Computed values

Q: What does PBE+D3(BJ) give for TaPt3S6Te2 (P-6m2)?
A: The unit cell volume (Z = 1) is 231.7 Å³.